Computed values

| compound | symmetry | functional | result |
|---|---|---|---|
| NaPdO6Br | P312 | PBEsol | shear modulus (Hill average) 34.21 GPa; Young's modulus (Hill average) 87.15 GPa; elastic constant C11 214.4 GPa; elastic constant C12 93.30 GPa; elastic constant C13 22.28 GPa |
| LuRu | Pm-3m | PET-OMAD-S (machine-learned potential) | shear modulus (Hill average) 52.88 GPa; Young's modulus (Hill average) 139.9 GPa; elastic constant C11 218.5 GPa; elastic constant C12 87.90 GPa; elastic constant C44 45.92 GPa; Poisson's ratio (Hill average) 0.323 |
| BiInSe2 | R-3m | PBEsol | shear modulus (Hill average) 22.75 GPa; Young's modulus (Hill average) 57.92 GPa; elastic constant C11 78.01 GPa; elastic constant C12 23.94 GPa; elastic constant C13 33.45 GPa; elastic constant C33 50.01 GPa |
| Lu2Pd2Si | Immm | PBEsol | shear modulus (Hill average) 38.89 GPa; Young's modulus (Hill average) 105.5 GPa; Drude plasma energy (mean over directions) 4.592 eV; resistivity times mean free path, ρλ (mean over directions) 12.02 10⁻¹⁶ Ω m²; Poisson's ratio (Hill average) 0.356; longitudinal speed of sound in a polycrystal 4.079 km/s |